CaB2O4 (P21) (start: r²SCAN) was studied in GW (G₀W₀@r²SCAN), where its calculated bandgap equals 9.84 eV. Within DFT (r2SCAN), Al2Rh2La (I4/mmm) is found to have a spectral reflectance R(λ) at 450 nm of 49 %, a spectral reflectance R(λ) at 550 nm of 55 %, a spectral reflectance R(λ) at 633 nm of 57 % and a spectral reflectance R(λ) at 650 nm of 58 %. Au3YCa (Cmcm) was studied in DFT (r2SCAN), where its volume equals 23.2 Å³/atom. Within r²SCAN+rVV10, Fm-3m HoAs(100) on P21/c As2S3(010) (remark: this method failed a lab check: work of separation) is found to have a work of separation of 0.490 J/m^2. Ge3SeTe2 (P3m1) was studied in r²SCAN+rVV10, where its θD from elastic constants equals 237.7 K. In experiments on Fe2S3 (phase not stated), the density is 4.3 g/cm³ (given as specific gravity). Fe2S3 (Cmc21) was studied in r²SCAN+rVV10, where its calculated density equals 3.34 g/cm³, its decomposition energy (negative if stable) equals 116 meV atom⁻¹ and its atomisation energy per atom equals 4.26 eV/atom. Within DFT (r2SCAN), FeNbB (P-62m) is found to have a calculated bandgap of 0.00 eV. Within DFT (r2SCAN), the (0001) surface plane of In6TeO12 (R-3) (top layer 3 O, then 3 O and 3 In, from the bulk band edges) is found to have a surface EA of 5.48 eV. Within DFT (r2SCAN), a dilute solid solution of sulfur in Al20V2Sc (Fd-3m) (remark: it replaces Al) is found to have a dissolution enthalpy under solute-saturated conditions of 2.16 eV and a volume change ΔV of 11.1 Å³ per solute atom. a-Sc0.6Nb0.4O1.9 in contact with GaN was studied in r²SCAN with hybrid band edges (remark: a learned potential made the glass), where its valence band offset (barrier for holes from the semiconductor into the insulator) equals 1.259 eV. The (010) surface plane of La5Sr4C18 (C2/m) was studied in DFT (r2SCAN), where its surface formation energy equals 0.54 J/m^2. Within r²SCAN shifted to the HSE06 gap, OsInLi4O6 (C2) is found to have a long-wavelength index of refraction of 2.07, an optical dielectric constant of 4.28, a refractive index n (λ = 589 nm) of 2.17, a birefringence Δn at long wavelengths of 0.138, an optical anisotropy Δn (589 nm) of 0.210 and an Abbe no. of 11. SrAuSn2Si (I4mm) was studied in r²SCAN+rVV10, where its DOS near EF (about ±0.2 eV) equals 0.218 states/eV per atom. Within hybrid DFT (HSE06), the La_Hf–V_O complex in ordered Hf0.5Zr0.5O2 (Pc) (atomically ordered alloy) (remark: the host may rearrange around La_Hf(+2)) is found to have a binding energy Eb for Fermi level at the host's own trapped hole's level (isolated defects minus complex) of 0.59 eV. Within r²SCAN+rVV10, Tl2HgSnI4 (C2/m) is found to have a mh* (13° from c) of 0.45 m0, a hole eff. mass (b direction) of 0.59 m0 and an effective mass of holes at 13° to the bc-plane normal of 0.72 m0. The (210) surface plane of ZnPtEr (Pnma) (top layer Pt, then Er) was studied in DFT (r2SCAN), where its change in distance of the outermost Pt atoms from the slab midplane on relaxation equals -0.19 Å.